First-principles data

According to MACE-MPA-0 (machine-learned potential), Ta2AuAl in P4mm has a volume of 17.0 Å³ per atom.
According to PBEsol+DMFT, DyMn2Si2 in I4/mmm has a largest lasting moment of a d shell in the paramagnet of 1.790 μB and a largest instantaneous moment of a d shell of 2.524 μB.